compound  symmetry  method  result
trigonal lanthanum gallium aluminum oxide (La3Ga2AlO9)  P-3m1, No. 164  DFT-r2SCAN  average Bader charge of La 2.17 e; average Bader charge of Ga 2.03 e; average Bader charge of Al 2.60 e; average Bader charge of O -1.46 e
hexagonal hafnium vanadium arsenide (Hf6VAs2)  P-62m, No. 189  DFT-r2SCAN  average Bader charge of Hf 0.87 e; average Bader charge of V -1.44 e; average Bader charge of As -1.89 e
monoclinic K2Pt(H2O2)(CN)4  C2/c, No. 15  DFT-r2SCAN  average Bader charge of K 0.90 e; average Bader charge of Pt 0.65 e; average Bader charge of C 0.87 e; average Bader charge of O -0.65 e; average Bader charge of N -1.47 e; average Bader charge of H 0.62 e
orthorhombic AlAgP2S6  Fdd2, No. 43  DFT-r2SCAN  average Bader charge of Ag 0.53 e; average Bader charge of Al 2.35 e; average Bader charge of P 1.30 e; average Bader charge of S -0.91 e
orthorhombic lanthanum gallium antimonide (LaGaSb2)  C222_1, No. 20  r2SCAN+rVV10  average Bader charge of La 1.50 e; average Bader charge of Ga 0.06 e; average Bader charge of Sb -0.78 e
monoclinic intermetallic MnAl2  C2/c, No. 15  DFT-r2SCAN  average Bader charge of Mn -0.89 e; average Bader charge of Al 0.45 e
tetragonal ytterbium chromium manganese phosphide (YbCrMnP2)  I-4m2, No. 119  DFT-r2SCAN  average Bader charge of Yb 1.50 e; average Bader charge of Cr 0.76 e; average Bader charge of Mn 0.63 e; average Bader charge of P -1.45 e
rhombohedral MnSiTe3  R-3, No. 148  r2SCAN+rVV10  average Bader charge of Mn 0.96 e; average Bader charge of Si 0.67 e; average Bader charge of Te -0.54 e
LaZn9Ga3  C2/m  DFT-r2SCAN  average Bader charge of La 1.37 e; average Bader charge of Zn -0.06 e; average Bader charge of Ga -0.27 e
monoclinic thulium molybdenum oxide (TmMoO4)  C2/c, No. 15  r2SCAN+U  average Bader charge of Tm 2.27 e; average Bader charge of Mo 2.61 e; average Bader charge of O -1.22 e
Mg4IrPdSi2  P-6m2  DFT-r2SCAN  average Bader charge of Mg 1.56 e; average Bader charge of Ir -3.43 e; average Bader charge of Pd -2.38 e; average Bader charge of Si -0.20 e
tetragonal intermetallic Ti5VIr2  P-4m2, No. 115  DFT-r2SCAN  average Bader charge of Ti 1.04 e; average Bader charge of V 0.47 e; average Bader charge of Ir -2.84 e
monoclinic intermetallic Ta3Nb6Rh  P2_1/m, No. 11  DFT-r2SCAN  average Bader charge of Ta -0.07 e; average Bader charge of Nb 0.26 e; average Bader charge of Rh -1.38 e
tetragonal ordered Cs0.8K0.2Au  P4/mmm, No. 123  DFT-r2SCAN  average Bader charge of Cs 0.76 e; average Bader charge of K 0.79 e; average Bader charge of Au -0.77 e
triclinic C12H8F3N3O  P-1, No. 2  r2SCAN+rVV10  average Bader charge of C 0.50 e; average Bader charge of H 0.15 e; average Bader charge of O -1.22 e; average Bader charge of N -1.29 e; average Bader charge of F -0.68 e
triclinic C16H10Cl4O6Zn  P-1, No. 2  r2SCAN+rVV10  average Bader charge of Zn 1.40 e; average Bader charge of H 0.09 e; average Bader charge of C 0.37 e; average Bader charge of O -1.23 e; average Bader charge of Cl -0.23 e
Co3Ni12Ga  P4/mmm  DFT-r2SCAN  average Bader charge of Co 0.24 e; average Bader charge of Ni -0.10 e; average Bader charge of Ga 0.43 e
ScZnAl2  Ama2  DFT-r2SCAN  average Bader charge of Sc 1.35 e; average Bader charge of Zn -0.74 e; average Bader charge of Al -0.30 e
rhombohedral magnesium manganese iodide (Mg3MnI8)  R-3m, No. 166  r2SCAN+U+rVV10  average Bader charge of Mg 1.68 e; average Bader charge of Mn 1.22 e; average Bader charge of I -0.78 e
monoclinic iron zinc boride (Fe3ZnB2)  C2/m, No. 12  DFT-r2SCAN  average Bader charge of Fe 0.38 e; average Bader charge of Zn 0.07 e; average Bader charge of B -0.60 e
La3Ir  Pnma  DFT-r2SCAN  average Bader charge of La 0.74 e; average Bader charge of Ir -2.23 e
α-cobalt dicyanamide  -  DFT-r2SCAN  average Bader charge of Co 1.44 e; average Bader charge of C 1.77 e; average Bader charge of N -1.42 e
trigonal hafnium titanium arsenide (Hf2TiAs3)  P-3m1, No. 164  DFT-r2SCAN  average Bader charge of Hf 1.75 e; average Bader charge of Ti 1.43 e; average Bader charge of As -1.64 e
monoclinic intermetallic IrPd8Pt2  C2/m, No. 12  DFT-r2SCAN  average Bader charge of Ir -0.01 e; average Bader charge of Pd 0.05 e; average Bader charge of Pt -0.18 e